AuVO$_3$ (space group R$\bar{3}$) by OFR2 → cell volume V (hexagonal axes, 30 atoms) 358.4 Å³
Li$_3$Hg$_2$In$_3$Se$_3$S$_5$ (space group P1) by SevenNet-0 (machine-learned potential) → cell volume V 409.7 Å³, number of atoms in the cell 16, volume per atom 25.60 Å³
BaSrCuSi (space group Pmmn) by r²SCAN → cell volume V (8 atoms) 233.4 Å³
VCoPdPt (space group I$\bar{4}$m2) by r²SCAN → cell volume V (Z = 2) 109.8 Å³
Ti$_3$Ni (space group P4/mmm) by r²SCAN → cell volume V (Z = 1) 60.44 Å³
HgZn$_4$S$_5$ (space group R3m) by Stillinger-Weber (force field) → cell volume V (hexagonal axes) 624.0 Å³, number of formula units Z 3
TiNbO$_4$ (space group Pmn2$_1$) by GGA-PBE → cell volume V (12 atoms) 136.2 Å³, volume per atom 11.35 Å³
AgBiOSe (space group P4/nmm) by r²SCAN → cell volume V 152.6 Å³, number of formula units Z 2, volume per atom 19.07 Å³
ThRu$_2$Si$_2$ (space group I4/mmm) by r²SCAN → cell volume V (Z = 2) 172.6 Å³, volume per atom 17.26 Å³
RbAu5 (space group P6/mmm) by r²SCAN → cell volume V 131.8 Å³, number of formula units Z 1
NbVO$_5$ (space group Pnma) by r²SCAN → cell volume V 461.7 Å³, number of formula units Z 4
alpha-BiB3O6 (space group C2) by PBE+D3 → cell volume V (20 atoms) 230.0 Å³, volume per atom 11.50 Å³
Tb$_2$TeS$_2$ (space group Immm) by HSE06 → cell volume V (10 atoms) 306.3 Å³
TiPdGe (space group P-6m2) by LDA → cell volume V (Z = 1) 43.94 Å³
Ca$_2$Ni$_9$Ga (space group Cmmm) by r²SCAN → cell volume V (Z = 2) 327.1 Å³, volume per atom 13.63 Å³
Cs$_3$RbS$_2$ (space group P$\bar{4}$m2) by HSE06 → cell volume V 263.7 Å³, number of formula units Z 1
CdBeSSe (space group R3m) by PET-OMat-S (machine-learned potential) → cell volume V (hexagonal axes, Z = 6) 517.6 Å³
BaTa$_2$Se$_4$ (space group Pbcm) by r²SCAN → cell volume V 702.5 Å³, number of atoms in the cell 28
TiSn2NbTe8 (space group P3m1) by HSE06+D3(BJ) → cell volume V 321.1 Å³, number of formula units Z 1
Y$_3$ScC$_2$Se$_2$ (space group P3m1) by PET-OMat-S (machine-learned potential) → cell volume V 154.9 Å³, number of atoms in the cell 8, volume per atom 19.37 Å³
BaTiN₂ (space group P4/nmm, #129) by MACE-MPA-0 (machine-learned potential) → cell volume V 130.9 Å³, number of formula units Z 2
HfZr$_3$S$_8$ (space group Cm) by r2SCAN+D3(BJ) → cell volume V 548.1 Å³, number of formula units Z 2
AlGaSnI$_6$ (space group R3) by SCAN+rVV10 → cell volume V (hexagonal axes) 1096 Å³, number of formula units Z 3
ZnFeSc<sub>2</sub>B (space group C2/m) by r²SCAN → cell volume V (Z = 2) 163.9 Å³
NaMn$_2$O$_4$ (space group C2/m) by r2SCAN+U → cell volume V (Z = 2) 150.6 Å³
In$_2$AlP$_3$ (space group P3m1) by GGA-PBEsol → cell volume V 142.0 Å³, number of atoms in the cell 6
Fe4Rh3 (space group C2/m) by r²SCAN → cell volume V (Z = 2) 184.1 Å³
Mg$_5$Zn$_2$Se$_3$Te$_4$ (space group R3m) by HSE06 → cell volume V (hexagonal axes) 1223 Å³, number of atoms in the cell 42, volume per atom 29.12 Å³
Ni$_7$Ag$_2$Cu$_{19}$ (space group P4/mmm) by GGA-PBE → cell volume V 337.1 Å³, number of formula units Z 1
BaAu$_5$Zn (space group I$\bar{4}$m2) by GGA-PBEsol → cell volume V (Z = 2) 281.4 Å³, volume per atom 20.10 Å³
PdLa<sub>6</sub>I<sub>10</sub> (space group I4/mmm) by r2SCAN+rVV10 → cell volume V 1179 Å³, number of atoms in the cell 34
V$_2$GeC MAX phase by r²SCAN → cell volume V (8 atoms) 93.84 Å³